{"compound": "CSi5", "space_group": "P3m1", "method": "DFT (r2SCAN)", "volume of the unit cell (Z = 1) [Å³]": 100.5}
{"compound": "Mo2CrTiN4", "space_group": "P-3m1", "method": "DFT (PBEsol)", "unit cell volume (Z = 1) [Å³]": 74.20, "volume per atom [Å³]": 9.275}
{"compound": "PtBe2", "space_group": "Fddd", "method": "DFT (r2SCAN)", "unit-cell volume (24 atoms) [Å³]": 249.4, "volume per atom [Å³]": 10.39}
{"compound": "LaInBi2", "space_group": "P6/mmm", "method": "MACE-MPA-0 (machine-learned potential)", "unit cell volume [Å³]": 800.5, "number of formula units Z": 6}
{"compound": "In2Ga4PBi5", "space_group": "P3m1", "method": "vdW-DF3-opt2", "volume of the unit cell [Å³]": 386.8, "number of atoms in the cell": 12}
{"compound": "SrPd2AsP", "space_group": "I4mm", "method": "DFT (r2SCAN)", "unit-cell volume [Å³]": 187.4, "number of atoms in the cell": 10}
{"compound": "InSnSe3", "space_group": "P-1", "method": "r2SCAN+rVV10", "unit-cell volume (10 atoms) [Å³]": 275.1}
{"compound": "Ti2SiC", "space_group": "P63/mmc", "method": "OFR2", "unit cell volume (8 atoms) [Å³]": 102.1}
{"compound": "Ta4SnC2As", "space_group": "P-6m2", "method": "hybrid DFT (HSE06)", "volume of the unit cell (8 atoms) [Å³]": 118.8}
{"compound": "TiN2S6", "space_group": "Fdd2", "method": "DFT (PBE)", "volume of the conventional unit cell (72 atoms) [Å³]": 2283}
{"compound": "HfScIr2", "space_group": "Fm-3m", "method": "OFR2", "conventional cell volume (Z = 4) [Å³]": 268.8}
{"compound": "CrMoRu6Al4", "space_group": "Amm2", "method": "MACE-MPA-0 (machine-learned potential)", "unit cell volume [Å³]": 332.0, "number of formula units Z": 2, "volume per atom [Å³]": 13.83}